Calculated properties

Fe3ScIr2O9 (P6_3/mcm) by r²SCAN → ρ_calc 7.44 g/cm^3, decomposition energy (negative if stable) 135 meV atom⁻¹, cohesive energy 5.49 eV/atom
amorphous TiZn (atomic ratio Ti:Zn = 59:41) by r²SCAN (remark: a learned potential made the glass) → volumetric mass density 5.741 g/cm^3, average CN 12.157, average bond length 2.818 Å, formation energy per atom -0.048 eV/atom
amorphous Ga17Te77Se6 by r²SCAN+rVV10 (remark: a learned potential made the glass) → density d 5.49 g/cm^3
Ti2CO2 (Pmn2_1) by r²SCAN+rVV10 → ρ_calc 4.51 g/cm^3, cohesive energy 7.00 eV/atom, total density of states (TDOS) at EF 0.047 per eV per atom